Zr6CBi [R-3, #148]; r2SCAN+SOC; volume of the conventional unit cell (hexagonal axes) 514.1 Å³; number of atoms in the cell 24
CaCu2P2 [I4/mmm, #139]; r2SCAN+rVV10; volume of the conventional unit cell (10 atoms) 153.6 Å³; volume per atom 15.36 Å³
HfGa [P-6m2, #187]; DFT-PBE; volume of the conventional unit cell (Z = 1) 39.24 Å³
Sr3Al2O6 (tristrontium aluminate) [R-3c, #167]; DFT (r2SCAN); volume of the conventional unit cell (hexagonal axes) 1010 Å³; number of formula units Z 6
Ca4AlSn3 [I4/mcm, #140]; DFT (r2SCAN); volume of the conventional unit cell (Z = 4) 885.8 Å³
HfNb5 [Cmmm]; hybrid DFT (HSE06); volume of the conventional unit cell (12 atoms) 222.8 Å³; volume per atom 18.57 Å³
Ti2InN [R3m, #160]; optPBE-vdW; volume of the conventional unit cell (hexagonal axes, Z = 3) 175.9 Å³
wurtzite boron monophosphide; WC; volume of the conventional unit cell (Z = 2) 46.25 Å³
NbRu2Mn [Fm-3m, #225]; DFT-PBEsol; volume of the conventional unit cell 229.1 Å³; number of formula units Z 4
Ti2VCrBC3 [Cmcm, #63]; DFT (r2SCAN); volume of the conventional unit cell (32 atoms) 300.5 Å³
α-rubidium azide [I4/mcm, #140]; optPBE-vdW; volume of the conventional unit cell (16 atoms) 303.8 Å³
CdHfCl6 [R3, #146]; MACE-MPA-0+D3(BJ) (machine-learned potential); volume of the conventional unit cell (hexagonal axes, 24 atoms) 647.9 Å³; volume per atom 27.00 Å³
BaSrRu2O6 [Amm2]; DFT-PBE; volume of the conventional unit cell 259.9 Å³; number of formula units Z 2
Na2ZnSnO4 [C2/m]; DFT-PBE; volume of the conventional unit cell (16 atoms) 191.0 Å³; volume per atom 11.94 Å³
NaMgRhH6 [F-43m]; DFT (r2SCAN); volume of the conventional unit cell 313.9 Å³; number of atoms in the cell 36
Hg2GeSiAs4 [Fmm2, #42]; DFT-PBEsol; volume of the conventional unit cell 795.2 Å³; number of formula units Z 4; volume per atom 24.85 Å³